Nb10Ga7 in P-31m, trigonal
functional: DFT (r2SCAN)
cell volume: 286.6 Å³
number of atoms in the cell: 17

Sr2HfSnO6 in I4/m, tetragonal
functional: DFT (r2SCAN)
cell volume (20 atoms): 269.0 Å³
volume per atom: 13.45 Å³

Pt2Cu in Pnma, orthorhombic
functional: MEAM (force field)
cell volume: 170.6 Å³
number of atoms in the cell: 12
volume per atom: 14.22 Å³

RhNiCu6 in P4/mmm, tetragonal
functional: DFT (r2SCAN)
cell volume (8 atoms): 93.14 Å³
volume per atom: 11.64 Å³

ordered RuGe0.25Sn0.75 in R3, rhombohedral
functional: DFT-PBE
cell volume (hexagonal axes, 24 atoms): 405.3 Å³
volume per atom: 16.89 Å³

Mg6Al2N in Fm-3m, cubic
functional: DFT (LDA)
cell volume: 637.4 Å³
number of atoms in the cell: 36

YBi2O4I in P4/mmm, tetragonal
functional: DFT-PBE
cell volume: 151.4 Å³
number of formula units Z: 1

TiP-type ZrAs
functional: revPBE
cell volume (8 atoms): 166.3 Å³
volume per atom: 20.78 Å³

Be3N2 in P-3m1, trigonal
functional: DFT (r2SCAN)
cell volume: 31.65 Å³
number of formula units Z: 1

TiIrCoAl in F-43m
functional: DFT (r2SCAN)
cell volume: 215.1 Å³
number of formula units Z: 4

alpha-Sn
functional: DFT (r2SCAN)
cell volume (8 atoms): 283.0 Å³

K2HgSiS3Se in Cm, monoclinic
functional: r²SCAN+D3(BJ)-ATM
cell volume (Z = 2): 417.5 Å³

LiCuAl2Te4 in I-4, tetragonal
functional: r²SCAN+rVV10
cell volume (Z = 2): 449.9 Å³

Ti6O in P-31c, trigonal
functional: DFT (r2SCAN)
cell volume (14 atoms): 213.1 Å³
volume per atom: 15.22 Å³

Ga2NAs in P3m1, trigonal
functional: DFT-PBEsol
cell volume: 132.9 Å³
number of atoms in the cell: 8

Cs2Ni3As3 in P-6m2, hexagonal
functional: r²SCAN+rVV10
cell volume (Z = 2): 386.4 Å³